| compound | space group | system | theory | lowest optical phonon at the zone centre (negative if imaginary) [cm⁻¹] |
|---|---|---|---|---|
| trigonal Ge4PbC3 | P3m1, no. 156 | at the lattice parameters of Ge4SnC3 | LDA | 57.18 |